AsN2H6 (space group P-1) / r²SCAN+rVV10 / hole mass (along a): 0.090 m_e / hole mass (at 6° from c): 20 m_e / hole mass (at 5° from the normal to the ac plane): 42 m_e
Nd4Sb3 (space group I-43d), 121Sb Mössbauer spectrum / r²SCAN+rVV10 / isomer shift against InSb (Sb): 1.41 mm/s / quadrupole coupling (Sb): -3.52 mm/s / field gradient Vzz (Sb): 8.03 ×10²¹ V/m² / field gradient's asymmetry (Sb): 0.00
monoclinic Fe$_5$Rh (space group No. 12) / HSE06 / volume: 12.8 Å³ per atom
amorphous 63.6Ta$_2$O$_5$·23.4Al$_2$O$_3$·13.1ZrO$_2$ / r²SCAN+rVV10 (remark: a learned potential made the glass) / mean Born charge (Al): 3.26 e / mean Born charge (O): -2.31 e / mean Born charge (Ta): 5.79 e / mean Born charge (Zr): 5.38 e
tetragonal Na$_2$HgSnSe$_4$ (space group No. 82) / HSE06 / theoretical band gap: 1.93 eV
tetragonal SnBi (space group No. 129) / r²SCAN+rVV10 / states at the Fermi level per eV per atom of its element (Sn 5s): 0.11 / states at the Fermi level per eV per atom of its element (Sn 5p): 0.30 / states at the Fermi level per eV per atom of its element (Bi 6s): 0.028 / states at the Fermi level per eV per atom of its element (Bi 6p): 0.28
cubic Zn$_4$SnGeO$_8$ (space group No. 216) / r²SCAN / lattice constant a: 8.494 Å / density: 6.297 g/cm³ / mean distance to the nearest neighbour: 1.928 Å
orthorhombic FeAu$_5$ (space group No. 65) / GGA-PBEsol / lowest optical phonon at the zone centre (negative if imaginary): 59.08 cm⁻¹
orthorhombic Sc$_6$IrPt$_5$ (space group No. 65) / r²SCAN / mean Bader charge (Sc): 1.68 e / mean Bader charge (Ir): -1.75 e / mean Bader charge (Pt): -1.66 e
rhombohedral Te (space group No. 148), conduction-band electrons / HSE06+SOC / Seebeck coefficient at 600 K (doping 1e+18 per cm³): -634 μV/K / Seebeck coefficient at 600 K (doping 1e+19 per cm³): -447 μV/K / Seebeck coefficient at 600 K (doping 1e+20 per cm³): -264 μV/K / Seebeck coefficient at 600 K (doping 1e+21 per cm³): -116 μV/K
orthorhombic Ni$_3$Pt$_2$Cu$_3$ (space group No. 47) / r²SCAN / bulk modulus: 204 GPa
GdYO3 (space group Pnma) / r²SCAN / net moment: 0.00 μB per atom
rhombohedral NaYS$_2$ (space group No. 166) / r²SCAN / elastic constant (C11): 115 GPa / elastic constant (C12): 29.1 GPa / elastic constant (C13): 24.0 GPa / elastic constant (C33): 71.2 GPa / elastic constant (C44): 27.4 GPa / elastic constant (C14): 4.1 GPa
trigonal Na$_2$SrSeS (space group No. 156), 1/1 superlattice / r²SCAN / mean electron mass: 0.28 electron masses
tetragonal Cs$_2$ZnGeTe$_4$ (space group No. 121), fixed Cs$_2$ZnSnTe$_4$ cell / GGA-PBEsol / theoretical smallest direct gap: 1.017 eV
tetragonal Ga$_5$PAs$_4$ (space group No. 82) / GFN1-xTB (tight binding) / volume: 23.7 Å³ per atom
trigonal EuCd$_2$Sb$_2$ (space group No. 164) / r²SCAN+rVV10 / states at Fermi level with spin-orbit coupling: 0.10 per eV per atom
wurtzite InP (space group No. 186), point defect $\mathrm{V_{P}}$ / DD-RSH-CAM (remark: further charges may be stable) / transition level above valence band (+3/+1): 0.10 eV / transition level below conduction band (+3/+1): 1.44 eV / transition level above valence band (+1/-1): 1.07 eV / transition level below conduction band (+1/-1): 0.47 eV
monoclinic ScTi$_3$Pd$_6$ (space group No. 11) / r²SCAN / energy of formation: -0.67 eV per atom
wadeite (K$_2$ZrSi$_3$O$_9$), point defect $\mathrm{Ba_{K}}$, at the chemical potential limit most favorable to the defect / r²SCAN with HSE06 band edges (remark: further charges may be stable) / formation energy with Fermi level at valence band top (charge +1): -4.31 eV / formation energy with Fermi level at valence band top (charge -1): 8.44 eV
Ta2V0.75Fe0.25O6 (space group P42/mnm), random alloy / r²SCAN+U / volume: 11.6 Å³ per atom
KH3PO3F (space group P21/c) / r²SCAN / field gradient Vzz (F): 15.1 ×10²¹ V/m² / field gradient's asymmetry (F): 0.02
orthorhombic LiTlNpSe$_3$ (space group No. 63) / r²SCAN+rVV10 / magnetisation: 0.22 T
RbZnAs (space group P-6m2), on the lattice of KZnAs / WC (remark: doubtful: the result may owe much to the strain of another method's geometry) / theoretical band gap: 0.28 eV